First-principles data

BaIr2BP [I4mm, No. 107]; r²SCAN; shear modulus of elasticity 65.0 GPa; tensile modulus 163 GPa; Poisson's ratio σ 0.25; D_calc 9.99 g/cm3; bulk modulus of elasticity 98.7 GPa; A^U 1.8
Sr6PtAg2 [P21/c, No. 14]; r²SCAN; resistivity × MFP, worst axis 51.8 ×10⁻¹⁶ Ω m²
KScS2 [R-3m, No. 166]; r²SCAN; energy above the convex hull 0.0 meV per atom; atomization energy per atom 4.73 eV/atom; D_calc 2.68 g/cm3
Na2Al2Sb3 [P21/c, No. 14]; HSE; calculated minimum direct band gap 1.29 eV; calculated E_gap with SO coupling 1.07 eV; calculated direct band gap with SOC 1.21 eV